{"compound": "orthorhombic AlGaAsSb", "space_group": "Pmm2", "method": "PBEsol", "unit cell volume [Å³]": 204.9, "number of atoms in the cell": 8}
{"compound": "rock-salt LiCl", "space_group": "Fm-3m", "method": "PET-OMat (a learned potential that was trained on PBE), at its own relaxed structure and not DFT's", "cell volume V (Z = 4) [Å³]": 136.0, "volume per atom [Å³]": 17.00}
{"compound": "Cu3GaS4", "space_group": "I-42m", "method": "r2SCAN", "cell volume V [Å³]": 287.0, "number of formula units Z": 2, "volume per atom [Å³]": 17.94}
{"compound": "trigonal Al2Ga3Y", "space_group": "P-3m1", "method": "r2SCAN", "unit-cell volume (6 atoms) [Å³]": 110.8, "volume per atom [Å³]": 18.47}